DFT results

With HSE06 hybrid DFT, we obtain for Cs2Ag2F5 (P4/mmm, #123) a calculated band gap of 0.00 eV. Calculations on the (100) surface of LaHf2Ir2 (I4/mmm) (8.9 Å film) with r2SCAN meta-GGA yield a calculated band gap of 0.00 eV. With r2SCAN+rVV10, we obtain for SnH4 (C2/c) a calculated band gap of 5.18 eV. Calculations on Ca4Au5Ge2 (P2/m, #10) with r2SCAN meta-GGA yield a calculated band gap of 0.00 eV. With DD-RSH-CAM with spin-orbit coupling, we obtain for InGaAl2Sb4 (P-42m, #111) a calculated band gap of 0.81 eV. With HSE06 hybrid DFT, we obtain for HgSnSe2 (P3m1, #156) a calculated band gap of 0.44 eV. Calculations on RbCrTeO6 (P312, #149) (pressure: 5 GPa) with PBEsol0 yield a calculated band gap of 3.24 eV. With DD-PBE0, we obtain for BaCaHf2O6 (Imm2, #44) a calculated band gap of 6.27 eV.